Simulation summary

| Compound | Symmetry | Case | Theory | Remark | Longitudinal acoustic velocity (polycrystalline average) [km s⁻¹] | Transverse acoustic velocity vT in polycrystalline form [km s⁻¹] | Debye temperature from elastic wave velocities [K] | expt. |
|---|---|---|---|---|---|---|---|---|
| InGa2AlSb2As2 | Amm2 | - | PET-MAD-S 1.6 (machine-learned potential) | - | 4.275 | 2.415 | 265.8 | - |
| orthorhombic CsRb₃TeSe | I2₁2₁2₁ | - | GGA-PBEsol | - | 2.456 | 1.272 | 117.1 | - |
| rock-salt PbTe | Fm3̄m | - | LDA | - | 3.212 | 1.861 | 193.2 | longitudinal speed of sound 2910 m/s (rock-salt, ultrasonic), transverse speed of sound 1600 m/s (NaCl type), Debye temperature 125 K (cubic, single crystal) |
| tetragonal MnIrCoAl | P4/nmm | - | GGA-PBEsol | - | 5.659 | 2.967 | 425.9 | - |
| orthorhombic NaLi₂AgI₄ | Aem2 | - | GGA-PBEsol | - | 2.354 | 0.942 | 97.29 | - |
| monoclinic Sr₃Ca₃Ga₄As₈ | C2 | - | GGA-PBEsol | - | 4.268 | 2.408 | 272.6 | - |
| cubic Ba₂ZrMnO₆ | Fm3̄m | - | PET-OMat-S (machine-learned potential) | not the ground state | 6.620 | 3.931 | 542.5 | - |
| NbZn | P21/m | - | GGA-PBEsol | - | 5.202 | 2.564 | 343.1 | - |
| orthorhombic Nb₂CuSi₂ | Immm | - | GGA-PBEsol | - | 6.980 | 3.938 | 537.0 | - |
| orthorhombic Al₄BSb₅ | Imm2 | - | GGA-PBEsol | - | 4.782 | 2.711 | 300.5 | - |
| monoclinic V₂TaC₂ | C2/c | on the lattice of Zr2TaC2 | GGA-PBEsol | - | 4.178 | 3.101 | 407.9 | - |
| cubic Ca₂AgAs | Fm3̄m | - | MACE-MPA-0 (machine-learned potential) | - | 3.684 | 1.917 | 220.6 | - |
| cubic ZnCd₂ | Fm3̄m | - | optB88-vdW | - | 2.871 | 1.282 | 152.6 | - |
| tetragonal ordered AlSb₀.₅As₀.₅ | P4̄2₁m | 2 + 2 superlattice | GGA-PBEsol | - | 4.689 | 2.324 | 258.3 | - |
| orthorhombic TaNbC | Pmc2₁ | - | GGA-PBEsol | - | 6.221 | 3.503 | 485.2 | - |
| cubic Li₃TaS₄ | P4̄3m | - | PET-OMat-S (machine-learned potential) | - | 2.879 | 1.641 | 178.3 | - |
| monoclinic Rb₂IrO₂F₄ | C2/m | - | GGA-PBEsol | - | 2.738 | 1.481 | 193.6 | - |
| AgInTeSe | P1 | - | r²SCAN | - | 3.145 | 1.651 | 187.9 | - |
| monoclinic ScSb₂Se₂S₂Br | C2/m | - | GGA-PBEsol | - | 3.458 | 2.016 | 230.2 | - |
| cubic V₃InN | Pm3̄m | - | PET-OMAD-S (machine-learned potential) | - | 6.305 | 3.249 | 466.4 | - |
| triclinic TiMo₂W₃PtAl | P1 | - | GGA-PBEsol | - | 5.421 | 2.842 | 381.6 | - |